Calculated properties

We ran PET-OMat-S (machine-learned potential) on NbWSi [Pnma] and found that its volume of the unit cell is 189.5 Å³ and its number of atoms in the cell is 12.
We ran rVV10 on monoclinic BiSb$_{3}$Se$_{6}$ [Pm, No. 6] and found that its volume of the unit cell is 287.1 Å³ and its number of atoms in the cell is 10.
We ran DFT-r2SCAN on Ti6GaAl [Fm-3m] and found that its volume of the unit cell is 524.5 Å³, its number of formula units Z is 4 and its volume per atom is 16.39 Å³.
We ran DFT-PBEsol on trigonal NaScSe$_{2}$ [P$\bar{3}$m1, No. 164] and found that its volume of the unit cell is 90.78 Å³ and its number of formula units Z is 1.
When LiMgPO4 [Pnma] is calculated with r2SCAN+rVV10, the volume of the unit cell is 275.8 Å³ and the number of formula units Z is 4.
When tetragonal BaRuB [P4/nmm, No. 129] is calculated with vdW-DF3-opt2, the volume of the unit cell (6 atoms) is 152.8 Å³ and the volume per atom is 25.47 Å³.
We ran r2SCAN+rVV10 on TiP2 [Pnma] and found that its volume of the unit cell is 169.4 Å³, its number of formula units Z is 4 and its volume per atom is 14.12 Å³.
When trigonal Zn$_{2}$SeTe [P3m1, No. 156] is calculated with MACE-MPA-0 (machine-learned potential), the volume of the unit cell is 106.8 Å³ and the number of formula units Z is 1.